formula & space group & functional & remark & magnetic moment per formula unit [μB] \\
\hline
TiCoRhCu & F-43m & r²SCAN & another spin order may be lower & 0.59 \\
CaNiFeO(PO4)2 & Pnma & r²SCAN+U & - & 4.00 \\
NiV2O6 & P21/c & r²SCAN+U & - & 0.00 \\
Ti6Rh3Pd4GeAs6 & R3 & r²SCAN & - & 0.00 \\
Lu5(BO3)3(CO3)3 & P3 & r²SCAN & - & 0.00 \\
LaMnPdSb2 & P4/nmm & TASK & another spin order may be lower & 4.07 \\
Sr2Al2O5 & Pbca & HSE06 & - & 0.00 \\
RbTeO3 & Fm-3m & r²SCAN & - & 0.00 \\
La3Zn2Sn2 & Immm & r²SCAN+rVV10 & - & 0.00 \\
HfTiNbVO8 & Cm & PBE+rVV10L & another spin order may be lower & 1.99 \\
Ti5CuP3 & Amm2 & GGA-PBEsol & - & 0.00 \\
CuO & P6222 & r²SCAN+U & - & 0.00 \\
BiSbS3 & Pnma & r²SCAN+D3 & - & 0.00 \\
Y3Pt8Al19 & P63/mmc & r²SCAN & - & 0.00 \\
LiFeP2O7 & C2 & r²SCAN+U & - & 0.00 \\
Mg4ZnO5 & C2/m & r²SCAN & - & 0.00 \\
RhAu3Sb2 & P21/c & r²SCAN+rVV10 & - & 0.00 \\
Mg2Cd2Te3Se & Cmm2 & r²SCAN+rVV10 & - & 0.00 \\
LuNiGa & Pnma & r²SCAN & - & 0.00 \\
CoB2O4 & C2/c & PBEsol+SOC & not the ground state & 3.00 \\
FeMn2PtNi4 & Pmmm & v2-sregTM & not the ground state & 13.15 \\
NaCu5S3 & P6322 & r²SCAN & - & 0.00 \\
Zr2N & R-3m & rev-vdW-DF2 & - & 0.00 \\
LiCa8Mn15Sb16 & Cm & r²SCAN+rVV10 & - & 4.85 \\
LiCe(CN2)2 & P21/m & r²SCAN & - & 0.00 \\
Ba4Cu3O7 & I-43m & r²SCAN+U & - & 0.00 \\
cubic CaRuO3 & Pm-3m & GGA-PBEsol & not the ground state & 1.70 \\
K2TlFeO4 & I-4 & PBEsol+SOC & not the ground state & 5.00 \\
Zr6SnSi2 & Pnma & r²SCAN & the magnetic order is undecided & 1.69 \\
TiBe2Si2 & I4/mmm & GGA-PBE & - & 0.00 \\
SiSe2 & I-42d & r²SCAN+rVV10 & - & 0.00 \\
Li6Ni3Fe5CrO15 & P-1 & r²SCAN+U & - & 22.00 \\